First-principles data

According to r2SCAN, tetragonal CuMg$_{30}$ZnO$_{32}$ in P4/mmm has an energy offset ΔE to the next same-spin valence band of 0.51 eV.
At the r2SCAN+U level, tetragonal cesium tetrafluoromanganate(II) in I4/mmm shows an energy offset ΔE to the next same-spin valence band of 0.39 eV.
At the r2SCAN level, monoclinic Rb$_{2}$NaPuO$_{4}$ in P2/m shows an energy offset ΔE to the next same-spin valence band of 0.11 eV.
According to r2SCAN+U, triclinic Li$_{6}$V$_{2}$OF$_{11}$ in P1 has an energy offset ΔE to the next same-spin valence band of 0.01 eV and an absolute energy difference between the majority- and minority-spin VBMs of 2.53 eV.
According to r2SCAN+U, monoclinic FeAs$_{2}$O$_{6}$ in C2/m has an energy offset ΔE to the next same-spin valence band of 1.44 eV.
At the r2SCAN+U level, monoclinic TlCr$_{3}$O$_{8}$ in C2/m shows an energy offset ΔE to the next same-spin valence band of 0.04 eV.
At the r2SCAN+rVV10 level, Tl3Ce2NpSe6 in C2/m shows an energy offset ΔE to the next same-spin valence band of 0.00 eV and an absolute energy difference between the majority- and minority-spin VBMs of 0.74 eV.
According to r2SCAN+rVV10, triclinic C$_{30}$H$_{26}$MnN$_{4}$O$_{4}$S$_{2}$ in P$\bar{1}$ has an energy offset ΔE to the next same-spin valence band of 0.66 eV and an absolute energy difference between the majority- and minority-spin VBMs of 0.77 eV.
According to r2SCAN+rVV10, tetragonal Fr$_{2}$AuCl$_{4}$ in P4/mmm has an energy offset ΔE to the next same-spin valence band of 1.51 eV.
According to r2SCAN, tetragonal MgRuTeO$_{6}$ in P4$_{2}$nm has an energy offset ΔE to the next same-spin valence band of 0.07 eV.
According to r2SCAN+U, Sr2Ni(SeO3)3 in P-1 has an energy offset ΔE to the next same-spin valence band of 0.11 eV.
According to r2SCAN, monoclinic Mg$_{2}$VNi$_{3}$Bi$_{3}$ in Cc has an energy offset ΔE to the next same-spin valence band of 0.11 eV.
According to r2SCAN+rVV10, RbKCuCl4 in P21/m has an energy offset ΔE to the next same-spin valence band of 0.03 eV.
At the r2SCAN+U+rVV10 level, MnF2·2H2O in C2/m shows an energy offset ΔE to the next same-spin valence band of 0.10 eV.
According to r2SCAN+U, AmVSiO₅ in P1̄ has an energy offset ΔE to the next same-spin valence band of 0.02 eV.
According to r2SCAN+U+rVV10, rhombohedral chromium oxide hydroxide in R3m has an energy offset ΔE to the next same-spin valence band of 0.59 eV.
At the r2SCAN+U+rVV10 level, orthorhombic thallium manganese trichloride in Pnma shows an energy offset ΔE to the next same-spin valence band of 0.02 eV.
According to r2SCAN, triclinic K$_{2}$Cu$_{3}$(SeO$_{3}$)$_{4}$ in P$\bar{1}$ has an energy offset ΔE to the next same-spin valence band of 0.32 eV.
At the r2SCAN+U level, orthorhombic Rb$_{3}$U$_{2}$O$_{7}$ in Cmcm shows an energy offset ΔE to the next same-spin valence band of 0.00 eV and an absolute energy difference between the majority- and minority-spin VBMs of 0.86 eV.
At the r2SCAN level, monoclinic Li$_{4}$OsTcO$_{6}$ in C2 shows an energy offset ΔE to the next same-spin valence band of 0.25 eV.
At the r2SCAN level, tetragonal LiCdPdF$_{6}$ in P4$_{2}$nm shows an energy offset ΔE to the next same-spin valence band of 0.00 eV and an absolute energy difference between the majority- and minority-spin VBMs of 1.01 eV.
According to r2SCAN+rVV10, trigonal KTlPaBr$_{6}$ in P$\bar{3}$1c has an energy offset ΔE to the next same-spin valence band of 0.00 eV and an absolute energy difference between the majority- and minority-spin VBMs of 1.74 eV.
According to r2SCAN+rVV10, monoclinic K$_{3}$Sr$_{2}$NpS$_{6}$ in C2/m has an energy offset ΔE to the next same-spin valence band of 0.20 eV.
At the r2SCAN level, Cu4FeGe2S7 in C2 shows an energy offset ΔE to the next same-spin valence band of 0.02 eV.
According to r2SCAN, monoclinic TlPdF$_{4}$ in C2/c has an energy offset ΔE to the next same-spin valence band of 0.00 eV.
At the r2SCAN level, TlSr2RuO6 in C2/m shows an energy offset ΔE to the next same-spin valence band of 0.16 eV.
According to r2SCAN+U, Mg5CoO6 in C2/m has an energy offset ΔE to the next same-spin valence band of 0.02 eV.
According to r2SCAN+U, K2Mn(SO4)2·2H2O in P-1 has an energy offset ΔE to the next same-spin valence band of 0.10 eV.
According to r2SCAN, sarrabusite (Pb$_{5}$Cu(SeO$_{3}$)$_{4}$Cl$_{4}$) has an energy offset ΔE to the next same-spin valence band of 0.00 eV.